Simulation summary

We ran DFT-LDA on Sr3STe2 (space group I4/mmm) and found that its unit cell volume is 384.8 Å³, its number of atoms in the cell is 12 and its volume per atom is 32.06 Å³. We ran WC on B3 zinc oxide and found that its unit cell volume is 94.42 Å³ and its number of atoms in the cell is 8. We ran LAK on CrMoO6 (space group P4/mmm) and found that its unit cell volume is 103.0 Å³, its number of atoms in the cell is 8 and its volume per atom is 12.87 Å³. When the scandium titanium platinum nitride ScTi2PtN (space group I4/mcm) is calculated with rSCAN, the unit cell volume is 289.3 Å³, the number of atoms in the cell is 20 and the volume per atom is 14.47 Å³. When InGaAsSb (space group P4/mmm) is calculated with PET-MAD-S 1.6 (machine-learned potential), the unit cell volume is 94.36 Å³ and the number of formula units Z is 1. When the Mg-Nb-Bi compound Mg14NbBi (space group P-6m2) is calculated with r²SCAN, the unit cell volume (Z = 1) is 357.3 Å³. We ran r²SCAN on MnCoP2 (space group Pmn21) and found that its unit cell volume (Z = 2) is 93.28 Å³ and its volume per atom is 11.66 Å³. We ran SevenNet-0 (machine-learned potential) on the Sr-Mg-Sn compound SrMgSn3 (space group I-4m2) and found that its unit cell volume (10 atoms) is 305.8 Å³. When the Ta-W-Mo compound TaW2Mo (space group C2/c) is calculated with PET-OMat-S (machine-learned potential), the unit cell volume is 264.0 Å³ and the number of atoms in the cell is 16. When Li7BiS2 (space group I4/mmm) is calculated with r2SCAN+rVV10, the unit cell volume (20 atoms) is 333.4 Å³. When Al3GaH12 (space group R-3m) is calculated with GGA-PBEsol, the unit cell volume (hexagonal axes, 48 atoms) is 559.0 Å³. When the Ho-Fe-Al compound HoFeAl5 (space group P4/mmm) is calculated with r²SCAN, the unit cell volume is 121.1 Å³ and the number of formula units Z is 1.